SOGGA run on Li2Sb4Sr3Zn2 (P-3m1) finished: stiffness matrix element C11 = 87.33 GPa, stiffness matrix element C12 = 21.38 GPa, stiffness matrix element C13 = 25.29 GPa, stiffness matrix element C33 = 57.47 GPa, stiffness matrix element C44 = 0.58 GPa
HSE06 run on HfMoNiSi2 (I-4m2) (remark: doubtful: the cell is unstable against strain in DFT) finished: stiffness matrix element C11 = 191.5 GPa, stiffness matrix element C12 = 194.9 GPa, stiffness matrix element C13 = 150.8 GPa, stiffness matrix element C33 = 314.2 GPa, stiffness matrix element C44 = 69.88 GPa
MACE-MPA-0 (machine-learned potential) run on rubidium dichloroiodide (P63/mmc) finished: stiffness matrix element C11 = 13.09 GPa, stiffness matrix element C12 = 7.43 GPa, stiffness matrix element C13 = 8.03 GPa, stiffness matrix element C33 = 13.96 GPa, stiffness matrix element C44 = -1.15 GPa